Simulation summary

crystal & symmetry & functional & remark & lattice thermal conductivity along a at 300 K by the Boltzmann equation in r2SCAN+U [W/(m K)] & lattice thermal conductivity along b at 300 K by the Boltzmann equation in r2SCAN+U [W/(m K)] & lattice thermal conductivity along c at 300 K by the Boltzmann equation in r2SCAN+U [W/(m K)] & lattice thermal conductivity in its best direction at 300 K by the Boltzmann equation in r2SCAN+U [W/(m K)] & mean lattice thermal conductivity with one isotope of each element at 300 K by the Boltzmann equation in r2SCAN+U [W/(m K)] \\
\hline
MnV₂O₅ & No. 63 & r2SCAN+U & without scattering by spins & 9.90 & 9.68 & 10.24 & 10.24 & 9.94 \\
ZrWO₄ & No. 141 & r2SCAN+U & without scattering by spins & 14.37 & 14.37 & 14.70 & 14.70 & 14.55 \\